Q: What does PET-MAD-S 1.6 (machine-learned potential) give for InRb2SbTe4 in P2/m, monoclinic?
A: The volume of the conventional unit cell is 294.2 Å³ and the number of formula units Z is 1.

Q: What does r²SCAN give for SrBaSi in P42/mmc?
A: The volume of the conventional unit cell (6 atoms) is 240.3 Å³.

Task: estimate the r²SCAN result for MoW2 in Immm.
Answer: volume of the conventional unit cell 97.47 Å³ and number of formula units Z 2

Task: estimate the HSE06 result for Hf3V3C2N4 in P3m1.
Answer: volume of the conventional unit cell 122.9 Å³ and number of formula units Z 1

Q: What does r²SCAN give for lanthanum diiodide in I4/mmm, tetragonal?
A: The volume of the conventional unit cell is 229.6 Å³, the number of formula units Z is 2 and the volume per atom is 38.27 Å³.

Task: estimate the r2SCAN+rVV10 result for Mg11HgAs8 in Cc.
Answer: volume of the conventional unit cell 1890 Å³ and number of formula units Z 4

Task: estimate the CHGNet 0.3.0 (machine-learned potential) result for HfMoO8TiZr in P2, monoclinic.
Answer: volume of the conventional unit cell (12 atoms) 162.8 Å³

Task: estimate the r2SCAN+rVV10 result for CoGa2V in Fm-3m, cubic.
Answer: volume of the conventional unit cell (Z = 4) 205.8 Å³

Task: estimate the MACE-MPA-0 (machine-learned potential) result for Al2NP in Pmc2_1, orthorhombic.
Answer: volume of the conventional unit cell (8 atoms) 119.3 Å³

Task: estimate the PBEsol result for As3Ba in C2/m, monoclinic.
Answer: volume of the conventional unit cell (16 atoms) 426.1 Å³

Task: estimate the r2SCAN+rVV10 result for manganese diselenide in R-3m, rhombohedral.
Answer: volume of the conventional unit cell (hexagonal axes, 9 atoms) 193.4 Å³ and volume per atom 21.49 Å³

Q: What does PBEsol give for NaRhSe2 in P-3m1, trigonal?
A: The volume of the conventional unit cell (Z = 1) is 80.68 Å³ and the volume per atom is 20.17 Å³.

Task: estimate the r²SCAN result for FeIr2 in I4_1/amd, tetragonal.
Answer: volume of the conventional unit cell (24 atoms) 327.8 Å³ and volume per atom 13.66 Å³

Task: estimate the PBEsol result for GaBNAs in Pmn21.
Answer: volume of the conventional unit cell (Z = 2) 100.5 Å³ and volume per atom 12.56 Å³

Task: estimate the r2SCAN+rVV10 result for As2Ba2Zn in Ibam, orthorhombic.
Answer: volume of the conventional unit cell 604.0 Å³ and number of formula units Z 4

Q: What does MACE-MPA-0 (machine-learned potential) give for SrSnO3 in Imma?
A: The volume of the conventional unit cell is 274.8 Å³ and the number of atoms in the cell is 20.

Task: estimate the r²SCAN result for Ca2MgRe3 in P6_3/mmc, hexagonal.
Answer: volume of the conventional unit cell 232.9 Å³ and number of atoms in the cell 12

Task: estimate the RPBE result for double perovskite Ba2CoMoO6.
Answer: volume of the conventional unit cell (40 atoms) 551.8 Å³

Task: estimate the r²SCAN result for Al2N5Sc2Y in R3m, rhombohedral.
Answer: volume of the conventional unit cell (hexagonal axes, 30 atoms) 323.5 Å³

Task: estimate the r2SCAN+rVV10 result for O7TiY2 in P-1, triclinic.
Answer: volume of the conventional unit cell (Z = 2) 274.2 Å³

Task: estimate the PBEsol result for HfSe10Zr4 in R-3m, rhombohedral.
Answer: volume of the conventional unit cell (hexagonal axes) 952.9 Å³ and number of formula units Z 3

Q: What does PET-OMAD-S (machine-learned potential) give for AsGeMgP in I2_12_12_1, orthorhombic?
A: The volume of the conventional unit cell is 371.3 Å³ and the number of formula units Z is 4.

Task: estimate the MACE-MPA-0 (machine-learned potential) result for LiNbWO6 in P-421m.
Answer: volume of the conventional unit cell 216.3 Å³, number of atoms in the cell 18 and volume per atom 12.02 Å³

Q: What does r²SCAN give for CuGa3Sc2 in P3m1, trigonal?
A: The volume of the conventional unit cell (Z = 1) is 103.1 Å³.